DFT results

r2SCAN gives Ca2NpIr3 (space group No. 166) a formation energy of -0.59 eV per atom. HSE06 predicts that alpha-MnMoO4 (space group No. 12) has a formation energy of -2.03 eV per atom. As measured, it has a formation enthalpy of -284.8 kcal/mol (298 K, solution calorimetry). PBEsol predicts that ordered Sc0.4Ga0.4Al0.2N (space group No. 160) has a formation energy of -1.12 eV per atom. r2SCAN gives B1 CaO a formation energy of -3.23 eV per atom. Measurements on it find a formation enthalpy of -635.5 kJ/mol (NaCl type). LDA gives Nb3Rh (space group No. 225) a formation energy of -0.22 eV per atom. r2SCAN predicts that NiCu4Zn3 (space group No. 71) has a formation energy of -0.12 eV per atom. r2SCAN gives Ca2Mg5Ag3 (space group No. 36) a formation energy of -0.18 eV per atom. MACE-MPA-0 (machine-learned potential) gives SnZrGe2O7 (space group No. 5) a formation energy of -2.18 eV per atom. HSE06 gives BeSnZnSe3 (space group No. 156) (remark: doubtful: it includes the strain energy of another functional's geometry) a formation energy of -0.48 eV per atom. PBEsol gives YRhAl5 (space group P4/mmm) a formation energy of -0.63 eV per atom. r2SCAN+rVV10 predicts that La2NiSb (space group No. 62) has a formation energy of -0.91 eV per atom. GAM predicts that Cu2FeAlO4 (space group No. 162) (remark: doubtful: it includes the strain energy of another functional's geometry) has a formation energy of -1.16 eV per atom.